| Crystal | Space group | Theory | K_0 [GPa] | lab value |
|---|---|---|---|---|
| Zr6MoTe2 | P-62m, no. 189 | r2SCAN meta-GGA | 113 | - |
| Ta4AlC3 | P63/mmc, no. 194 | GGA-PBE | 235 | bulk modulus 260 GPa |